Co8NiAg (#156)
functional: SevenNet-0 (machine-learned potential)
conventional cell volume (10 atoms): 117.7 Å³

Ba3YIr2O9 (#164)
functional: DFT (r2SCAN)
volume of the unit cell: 210.3 Å³
number of atoms in the cell: 15

FeRuPtAu5 (#25)
functional: hybrid DFT (HSE06)
conventional cell volume (8 atoms): 131.9 Å³
volume per atom: 16.48 Å³

FeB-type YNi
functional: PET-OMat (a learned potential that was trained on PBE), at its own relaxed structure and not DFT's
conventional cell volume (Z = 4): 161.3 Å³

Cd(IO3)2 (#4)
functional: r2SCAN+rVV10
cell volume: 267.8 Å³
number of formula units Z: 2

pseudowollastonite-type BaGeO3
functional: DFT (r2SCAN)
unit cell volume (60 atoms): 1098 Å³

Hg3Cd3SSe5 (P3m1)
functional: PET-MAD-S 1.6 (machine-learned potential)
cell volume: 344.6 Å³
number of atoms in the cell: 12
volume per atom: 28.71 Å³

Rb2NaInI4 (#10)
functional: DFT (r2SCAN)
conventional cell volume (Z = 1): 355.5 Å³
volume per atom: 44.44 Å³

PbSnO2 (P21/m)
functional: rev-vdW-DF2
volume of the unit cell: 154.0 Å³
number of atoms in the cell: 8

Mn3WO6 (#148)
functional: optB88-vdW+U
remark: not the ground state
cell volume (hexagonal axes): 732.2 Å³
number of formula units Z: 6

CaCuBi (F-43m)
functional: DFT (r2SCAN)
cell volume (12 atoms): 294.0 Å³

Ge6TeSe5 (#8)
functional: MACE-MPA-0 (machine-learned potential)
volume of the unit cell (Z = 2): 586.4 Å³

MoV5 (#65)
functional: DFT (PBEsol)
conventional cell volume (Z = 2): 159.8 Å³
volume per atom: 13.32 Å³

Pd
functional: GFN1-xTB (tight binding)
conventional cell volume (4 atoms): 63.25 Å³

alpha-quartz SiO2
functional: rigid-ion Morse (force field)
unit cell volume: 114.1 Å³
number of formula units Z: 3
volume per atom: 12.68 Å³

ScZr3C3 (#12)
functional: r2SCAN+rVV10
cell volume (Z = 12): 1256 Å³

PbZrO3 (#148)
functional: r2SCAN+rVV10
cell volume (hexagonal axes): 492.9 Å³
number of formula units Z: 6
volume per atom: 16.43 Å³

Mg3ZnAl2P2N8 (#1)
functional: PET-OMat-S (machine-learned potential)
unit cell volume: 174.6 Å³
number of formula units Z: 1

Cs3H2F (Fmmm)
functional: SevenNet-l3i5 (machine-learned potential)
unit cell volume: 772.2 Å³
number of atoms in the cell: 24

ScNbO4 (P-4m2)
functional: DFT (r2SCAN)
volume of the conventional unit cell: 63.54 Å³
number of formula units Z: 1
volume per atom: 10.59 Å³

Cu4ZrTe4 (I-42m)
functional: DFT (r2SCAN)
conventional cell volume: 447.1 Å³
number of atoms in the cell: 18
volume per atom: 24.84 Å³

Fe2Co3Pt4 (C2/m)
functional: DFT (r2SCAN)
unit-cell volume (Z = 2): 241.6 Å³

Ca4LiSn2 (#166)
functional: DFT (r2SCAN)
unit cell volume (hexagonal axes, Z = 3): 645.6 Å³
volume per atom: 30.74 Å³

PbI2 (#194)
functional: HSE06+D3
unit cell volume (Z = 2): 238.9 Å³
volume per atom: 39.82 Å³